Formula & Symmetry & Case & Method & Remark & Result \\
\hline
LaBiAl2O6 & Imm2 & -1.5% uniaxial strain along [100] & SevenNet-0 (machine-learned potential) & without LO-TO splitting & highest zone-center phonon frequency 728 cm-1 \\
As$_{2}$GaSc$_{6}$ & P$\bar{6}$2m & - & DFT (r2SCAN) & - & quadrupole coupling size (As) 16.6 MHz; highest NQR line (As) 8.31 MHz \\
CCdN$_{2}$ & R$\bar{3}$m & pair of C_N and N_C antisite defects, charge: 0 & DFT (r2SCAN) & - & energy to exchange two nearby atoms 2.58 eV \\
PbS & Cmcm & - & r²SCAN+rVV10 & - & exfoliation energy 29.1 meV/Å²; exfoliation energy without the dispersion term 12.08 meV/Å² \\
alpha-GeSe & Pnma & - & DFT (LDA) & - & lowest optical phonon at the zone centre (negative if imaginary) 31.56 cm⁻¹ \\
La$_{2}$Zn$_{17}$ & R$\bar{3}$m & - & DFT (r2SCAN) & - & bulk modulus 88 GPa \\
GeMg$_{4}$Mn$_{4}$Si$_{3}$ & I4mm & - & DFT (PBEsol) & not the ground state; without LO-TO splitting & highest zone-center phonon frequency 377 cm-1 \\
BMg$_{2}$N$_{3}$Zn & P6$_{3}$/mmc & Li atom occupying a Zn lattice site, 1/6 substitution & DFT (r2SCAN) & doubtful: the moment doesn't fit the electron count, so bands are partly filled on this k-mesh & net spin moment of the cell 0.680 μB; largest spin moment on one atom 0.178 μB \\
CrCu$_{2}$S$_{4}$ & P$\bar{4}$2m & - & r²SCAN+rVV10 & without LO-TO splitting & highest zone-center phonon frequency 481 cm-1 \\
AlP(110)/Ge(100) heterointerface, coincidence cell 4 & - & - & r²SCAN+rVV10 with HSE06 band edges & - & valence offset (film less substrate) -1.66 eV; conduction offset (film less substrate) -0.0664 eV \\
Sc$_{11}$Si$_{10}$(110) & I4/mmm & half a plane of Si termination above 2 Si and ScSi$_{2}$ & DFT (r2SCAN) & - & tensile surface stress averaged over directions 1.8 N/m \\
Na2Pb(OH)6 & R-3 & - & r²SCAN+rVV10 & - & electrons per atom (filled shells, H 1s) 0.3; band centre from the valence band top (filled shells, H 1s) -4.62 eV \\
BaGe5 & Imma & - & DFT (r2SCAN) & elastically unstable & density 5.81 g/cm³ \\
scheelite-type MoO$_{4}$Sr & I4$_{1}$/a & Cl atom occupying an O lattice site & r²SCAN with HSE06 band edges & - & transition level above valence band (+1/0) 3.43 eV; transition level below conduction band (+1/0) 1.81 eV \\
AgCuHgI$_{4}$ & I$\bar{4}$ & - & HISS & - & longitudinal speed of sound in a polycrystal 1.965 km/s; transverse speed of sound in a polycrystal 1.101 km/s; elastic Debye temperature 110.2 K \\
Al$_{2}$CuIrMo$_{2}$ & F222 & - & r²SCAN+SOC & - & volume 15 Å³/atom \\
AlBiTe$_{3}$ & P2$_{1}$/m & - & PET-OMAD-S (machine-learned potential) & - & volume 31 Å³/atom \\
Cs$_{2}$F$_{6}$RbTi & P$\bar{1}$ & - & r²SCAN+U & - & hole mass (at 6° from [101]) 36 m_e; hole mass (at 6° from [110]) 43 m_e \\
Pt$_{4}$Sn$_{3}$Sr$_{2}$Ti & P$\bar{4}$m2 & - & DFT (r2SCAN) & - & resistivity times mean free path along worst axis 142 ×10⁻¹⁶ Ω m² \\
MnNa$_{3}$Sb$_{2}$Se$_{6}$ & C2/m & - & DFT (r2SCAN) & - & magnetisation 0.17 T; spin polarisation at Fermi level 40 % \\
In0.5Ga0.5Se & R3m & random alloy & r²SCAN+rVV10 & - & mixing energy 14.1 meV/atom; interaction parameter 0.113 eV per shared site; density 5.27 g/cm³; volume above Vegard's law 0.3 % \\
Y4RhIn & F-43m & - & DFT (r2SCAN) & - & absorption of a small sphere in water (400 to 700 nm) 16 μm²/μm³; absorption of a small sphere in water (700 to 1350 nm) 6.1 μm²/μm³ \\
Na$_{3}$NdTe$_{6}$Tm$_{2}$ & C2/m & - & r²SCAN+rVV10 shifted to the HSE06 gap & - & refractive index at long wavelengths 2.62; electronic permittivity 6.86; refractive index at 589 nm 2.95; birefringence at long wavelengths 0.177; birefringence at 589 nm 0.322; onset of direct absorption at 1 per μm 2.83 eV \\
BN & F-43m & Pd substituting for B, 1 in 27 & PBEsol+DMFT & - & largest lasting moment of a d shell in the paramagnet 0.394 μB; largest instantaneous moment of a d shell 1.103 μB \\